First-principles data

formula, symmetry, theory, remark, result
GaAuO2, "P4/mmm, No. 123", rVV10, -, unit-cell volume 55.68 Å³; number of formula units Z 1
IrCo7, "P-6m2, No. 187", r2SCAN meta-GGA, -, cell volume V 89.76 Å³; number of atoms in the cell 8
MgCuCaSi2, "I-4m2, No. 119", MS-PBEl, -, unit-cell volume 187.8 Å³; number of formula units Z 2
Ag5Cu2Au, Pm, EAM (force field), doubtful: it relaxed to a cell whose proportions differ from the given one's by over 8%, unit cell volume (8 atoms) 127.6 Å³; volume per atom 15.95 Å³
YAuTl, F-43m, r2SCAN meta-GGA, -, conventional cell volume (Z = 4) 312.8 Å³
CuAgF6, "R-3, No. 148", DFT (PBEsol), -, "volume of the conventional unit cell (hexagonal axes, Z = 3) 322.1 Å³; volume per atom 13.42 Å³"
CrF2, "P21/c, No. 14", optB88-vdW, -, volume of the conventional unit cell 79.32 Å³; number of formula units Z 2; volume per atom 13.22 Å³
IrO3, "R-3c, No. 167", MACE-MPA-0 (machine-learned potential), -, "conventional cell volume (hexagonal axes, Z = 6) 273.1 Å³; volume per atom 11.38 Å³"
Ca3CSe, "Imm2, No. 44", r2SCAN meta-GGA, -, unit cell volume 816.9 Å³; number of atoms in the cell 30
RbCuSe, P4/nmm, r2SCAN+rVV10, -, volume of the conventional unit cell (6 atoms) 144.5 Å³
Pd2ZrMg, "P4/mmm, No. 123", WC, -, cell volume (Z = 1) 68.23 Å³
Al2InGaN4, "C2/m, No. 12", r2SCAN meta-GGA, -, unit cell volume 154.8 Å³; number of formula units Z 2; volume per atom 9.676 Å³
ordered Zr0.5Hf0.5O2, "Pmmn, No. 59", SevenNet-l3i5 (machine-learned potential), -, unit cell volume (12 atoms) 138.1 Å³
Zn3LiCsSe4, "R3m, No. 160", r2SCAN meta-GGA, -, "unit cell volume (hexagonal axes, Z = 3) 664.5 Å³"
Sn3Ba2O8, "C2/m, No. 12", DFT (PBEsol), -, conventional cell volume (26 atoms) 418.1 Å³
V2TaMoGe2, "P4mm, No. 99", r2SCAN meta-GGA, -, unit cell volume (Z = 1) 89.07 Å³
orthorhombic CrLi3F6, -, r2SCAN+U, -, unit cell volume (40 atoms) 395.6 Å³
Y5Ge4, Cmce, r2SCAN meta-GGA, -, unit cell volume (Z = 4) 877.0 Å³
PbCuLuSe3, "Cmcm, No. 63", DFT (PBEsol), -, volume of the unit cell 542.5 Å³; number of formula units Z 4
CoIrRuW, "Pmmm, No. 47", r2SCAN meta-GGA, -, volume of the unit cell 53.65 Å³; number of formula units Z 1; volume per atom 13.41 Å³
PtTeSe, "P21/m, No. 11", r2SCAN+rVV10, -, cell volume 137.8 Å³; number of formula units Z 2; volume per atom 22.96 Å³
MgPt5P, P4/mmm, optB88-vdW, -, unit-cell volume 109.5 Å³; number of formula units Z 1
AlGeS3, P-31m, rev-vdW-DF2, -, unit cell volume 202.7 Å³; number of formula units Z 2; volume per atom 20.27 Å³
MnS, "Cmc21, No. 36", DFT (PBEsol), -, cell volume 154.8 Å³; number of atoms in the cell 8; volume per atom 19.35 Å³